NiPt2Sn4 (C2/m); r2SCAN; D(E$_F$) 0.44 per eV per atom
tetragonal manganese gallium germanide (Mn$_5$Ga$_2$Ge) (No. 119), biaxial ε$_∥$ = +2%, (001) plane; PBEsol (remark: not the ground state; doubtful); a 3.788 angstrom
Sc3Se2S2 (C2/m); r2SCAN; modulus of rigidity (G) 47 GPa; tensile modulus 114 GPa
orthorhombic lanthanum nickel rhodium germanide (La$_3$Ni$_2$Rh$_2$Ge$_4$) (No. 71); r2SCAN; ω$_p$ 2.68 eV; RMS Fermi velocity 3.11 ×10⁵ m/s; ρ$_{0λ}$ product 23.6 ×10⁻¹⁶ Ω m²; lowest Drude plasma frequency 2.33 eV; ħω_p (max) 2.98 eV; ρλ product along the best axis 18.4 ×10⁻¹⁶ Ω m²
hexagonal intermetallic La$_3$Mg$_3$PdIn$_2$ (No. 189); r2SCAN; C11 73.5 GPa; C12 30.9 GPa; C13 45.1 GPa; C33 75.9 GPa; C44 35.3 GPa
Zn2SiO4-III (Pnma), +4.5% shear strain between [001] and [010]; PBEsol (remark: without LO-TO splitting); maximum zone-center phonon frequency (no LO-TO splitting) 998 cm-1
Ca6Si2NF (Fm-3m), holes; HSE06 + SOC; max. power factor/τ (T = 300 K) 12 ×10¹⁰ W/(m K² s); max. power factor/τ (T = 600 K) 31 ×10¹⁰ W/(m K² s); max. power factor/τ (T = 900 K) 54 ×10¹⁰ W/(m K² s)
hexagonal intermetallic ScTa$_2$Zn$_6$ (No. 191); TM; density of states N(E) averaged over approximately E$_F$ ± 0.2 eV 0.574 states/eV per atom
cubic InP (No. 216), C-for-P substitution complexed with a C-for-P substitution; HSE06 (remark: the host may rearrange around C_P–C_P(0)); metastable E(+1/0) - E$_{VBM}$ 0.68 eV; metastable E$_{CBM}$ - E(+1/0) 0.67 eV
tetragonal silver rhenium oxide (AgReO$_4$) (No. 88), holes in the valence band; HSE06 + SOC; Seebeck coefficient α for a doping density of 1e+18/cm³ at 300 K 786 μV/K; Seebeck coefficient α for a doping density of 1e+19/cm³ at 300 K 588 μV/K; Seebeck coefficient α for a doping density of 1e+20/cm³ at 300 K 389 μV/K; Seebeck coefficient α for a doping density of 1e+21/cm³ at 300 K 192 μV/K
monoclinic CH$_5$S (No. 9); r²SCAN+rVV10; bare conduction-electron plasma energy E$_p$ 3.34 eV; smallest eigenvalue of the unscreened plasma frequency tensor 0.01 eV; lowest-energy plasmon 3.55 eV; above-plasmon transparency window width 1.53 eV; plasmonic FOM (−Re ε/Im ε) at 633 nm 3.2; solar-weighted absorptance of an optically thick sample 67 %
orthorhombic intermetallic PtCu$_5$Al$_2$ (No. 55); r2SCAN; hyperbolic bandwidth 0.00 eV; mean imaginary part of the interband dielectric function from 800 to 2500 nm 38
hexagonal intermetallic UAu$_2$ (No. 191); LDA (remark: not the ground state); lowest zone-center optical phonon frequency (negative if imaginary) 70.97 cm-1
monoclinic sodium calcium yttrium bromide (NaCa$_2$YBr$_8$) (No. 10); r²SCAN+rVV10; effective mass of electrons 3.20 m_0
monoclinic C$_8$H$_{10}$K$_4$O$_{13}$(2 0 -1) surface (No. 5), terminated by H over O, from the bulk band edges; r²SCAN+rVV10; surface electron affinity (EA) 0.0 eV
orthorhombic FeNdO$_3$; r²SCAN+U; mass per unit volume 6.90 g/cc; decomposition energy ΔE$_d$ (compound minus competing phases) -37 meV/atom [lab value: density = 6.96 g/cm³ (single crystal, X-ray density, X-ray diffraction)]